According to PBEsol+DMFT, orthorhombic NbHfN2 [Pmm2] has an electronic heat capacity coefficient γ of 5.820 mJ/(mol K²).

According to PBEsol+DMFT, cubic GaRhRuZr [F-43m] has an electronic heat capacity coefficient γ of 0.812 mJ/(mol K²).

According to r2SCAN meta-GGA, D019 Fe3Sn [P63/mmc] has an isochoric heat capacity (50 K) of 26.4 J/(mol K), an isochoric heat capacity (100 K) of 62.4 J/(mol K), an isochoric heat capacity (200 K) of 87.2 J/(mol K), an isochoric heat capacity (298 K) of 94.0 J/(mol K), an isochoric heat capacity (600 K) of 98.4 J/(mol K) and an isochoric heat capacity (1000 K) of 99.2 J/(mol K).

At the r2SCAN meta-GGA level, tetragonal Zn4Pd3Ir [P4/mmm] shows an energy above hull of 9 meV/atom, a cohesive energy of 3.68 eV/atom, a states at Fermi level of 0.24 per eV per atom, an unenhanced Sommerfeld coefficient of 4.48 mJ/(mol K²), a density of 11.63 g/cm³ and a formation energy with spin-orbit coupling of -0.504 eV/atom.

At the r2SCAN+rVV10 level, Ca4Se3 [R-3m] shows an energy above hull of 49 meV/atom, a cohesive energy of 4.38 eV/atom, a states at Fermi level of 0.14 per eV per atom, an unenhanced Sommerfeld coefficient of 2.31 mJ/(mol K²) and a density of 3.29 g/cm³.

According to r2SCAN meta-GGA, monoclinic PuPdSrS3 [P2_1/m] has an energy above hull of 73 meV/atom, a cohesive energy of 4.75 eV/atom, a states at Fermi level of 0.48 per eV per atom, an unenhanced Sommerfeld coefficient of 6.84 mJ/(mol K²), a density of 6.30 g/cm³ and a formation energy with spin-orbit coupling of -1.739 eV/atom.

At the r2SCAN meta-GGA level, monoclinic Ni2La3Si4 [C2/m] shows an energy above hull of 70 meV/atom, a cohesive energy of 5.19 eV/atom, a states at Fermi level of 0.51 per eV per atom, an unenhanced Sommerfeld coefficient of 10.89 mJ/(mol K²) and a density of 5.87 g/cm³.

At the r2SCAN meta-GGA level, orthorhombic Al3Ir2CoZrHf2 [Amm2] shows an energy above hull of 37 meV/atom, a cohesive energy of 6.19 eV/atom, a states at Fermi level of 0.48 per eV per atom, an unenhanced Sommerfeld coefficient of 10.08 mJ/(mol K²), a density of 10.86 g/cm³ and a formation energy with spin-orbit coupling of -0.842 eV/atom.

At the r2SCAN meta-GGA level, monoclinic In2Ag2SiS6 [Cc] shows a vibrational entropy (50 K) of 68 J/(mol K), a vibrational entropy (100 K) of 152 J/(mol K), a vibrational entropy (200 K) of 284 J/(mol K), a vibrational entropy (298 K) of 377 J/(mol K), a vibrational entropy (600 K) of 558 J/(mol K) and a vibrational entropy (1000 K) of 695 J/(mol K).

At the r2SCAN meta-GGA level, trigonal ZnCdSr2O2S2 [P3m1] shows a vibrational entropy (50 K) of 28.0 J/(mol K), a vibrational entropy (100 K) of 83.2 J/(mol K), a vibrational entropy (200 K) of 176.8 J/(mol K), a vibrational entropy (298 K) of 244.0 J/(mol K), a vibrational entropy (600 K) of 375.2 J/(mol K) and a vibrational entropy (1000 K) of 475.2 J/(mol K).

At the r2SCAN meta-GGA level, orthorhombic In2PbS4 [Pnma] shows a vibrational entropy (50 K) of 39.2 J/(mol K), a vibrational entropy (100 K) of 97.3 J/(mol K), a vibrational entropy (200 K) of 189.7 J/(mol K), a vibrational entropy (298 K) of 252.7 J/(mol K), a vibrational entropy (600 K) of 371.0 J/(mol K) and a vibrational entropy (1000 K) of 459.2 J/(mol K).

At the r2SCAN meta-GGA level, orthorhombic Pt2NiCo5 [Pbam] shows an energy above hull of 36 meV/atom, a cohesive energy of 5.04 eV/atom, a states at Fermi level of 0.86 per eV per atom, an unenhanced Sommerfeld coefficient of 16.24 mJ/(mol K²), a density of 12.77 g/cm³ and a formation energy with spin-orbit coupling of -0.077 eV/atom.

According to DFT (PBEsol), ferroelectric NbLiO3 has a mean linear thermal expansion coefficient at 300 K of 11.97 10⁻⁶/K, a mean Grüneisen parameter at 300 K of 1.379, a heat capacity at constant pressure at 300 K of 96.60 J/(mol K) and an entropy at 298.15 K of 87.35 J/(mol K). Experimentally, it has a linear thermal expansion coefficient of 10 10⁻⁶/K (273 to 673 K, mean linear coefficient), a heat capacity of 93 J/(mol K) (single crystal, 298 K, congruent composition, Li/Nb = 0.944) and a standard entropy of 85.4 J/(mol K) (hexagonal, 298 K).

At the r2SCAN meta-GGA level, tetragonal Ga2Au2Y [P4/nmm] shows an energy above hull of 0.0 meV/atom, a cohesive energy of 4.00 eV/atom, a states at Fermi level of 0.41 per eV per atom, an unenhanced Sommerfeld coefficient of 4.80 mJ/(mol K²), a density of 10.56 g/cm³ and a formation energy with spin-orbit coupling of -0.694 eV/atom.

According to PBEsol+DMFT, Zr3TiS [Pm-3m] has an electronic heat capacity coefficient γ of 14.125 mJ/(mol K²).

At the PBEsol+DMFT level, the (001) surface plane of tetragonal AlMo4S8 [I-4m2] (9.7 Å thick film) shows an electronic heat capacity coefficient γ of 27.74 mJ/(mol K²).

According to r2SCAN meta-GGA, monoclinic ZnIr6Co [C2/m] has an energy above hull of 21 meV/atom, a cohesive energy of 6.16 eV/atom, a states at Fermi level of 0.65 per eV per atom, an unenhanced Sommerfeld coefficient of 12.32 mJ/(mol K²), a density of 19.28 g/cm³ and a formation energy with spin-orbit coupling of -0.039 eV/atom.

According to PET-OMAD-S (machine-learned potential), orthorhombic FeW2B2 [Immm] has a lowest optical phonon at the zone centre (negative if imaginary) of 172.3 cm⁻¹, a mean linear thermal expansion coefficient at 300 K of 5.930 10⁻⁶/K, a mean Grüneisen parameter at 300 K of 1.786, a heat capacity at constant pressure at 300 K of 99.05 J/(mol K) and an entropy at 298.15 K of 103.30 J/(mol K).

According to r2SCAN meta-GGA, tetragonal Rh4MgLa2P3 [P-4m2] has an energy above hull of 57 meV/atom, a cohesive energy of 5.26 eV/atom, a states at Fermi level of 0.43 per eV per atom, an unenhanced Sommerfeld coefficient of 10.2 mJ/(mol K²) and a density of 7.72 g/cm³.

According to r2SCAN meta-GGA, rhombohedral Zn15Mg2Ca2 [R-3m] has an energy above hull of 29 meV/atom, a cohesive energy of 1.76 eV/atom, a states at Fermi level of 0.33 per eV per atom, an unenhanced Sommerfeld coefficient of 14.8 mJ/(mol K²) and a density of 5.90 g/cm³.

According to r2SCAN meta-GGA, orthorhombic Ag5Se2S [Imm2] has an energy above hull of 58 meV/atom, a cohesive energy of 2.86 eV/atom, a states at Fermi level of 0.49 per eV per atom, an unenhanced Sommerfeld coefficient of 9.28 mJ/(mol K²) and a density of 6.91 g/cm³.

According to r2SCAN meta-GGA, Mn2Co4AlGe [R-3m] has an energy above hull of 0.0 meV/atom, a cohesive energy of 4.43 eV/atom, a states at Fermi level of 0.41 per eV per atom, an unenhanced Sommerfeld coefficient of 7.68 mJ/(mol K²) and a density of 8.10 g/cm³.

At the PBEsol+DMFT level, trigonal Ga2NiIr3 [P-3m1] shows an electronic heat capacity coefficient γ of 14.640 mJ/(mol K²).

According to a learned potential, quasi-harmonic to first order, at constant pressure, on a structure that the potential relaxed and DFT didn't, PmPd4Ag [F-43m] has a heat capacity at constant pressure at 300 K by a learned potential of 147.6 J/(mol K).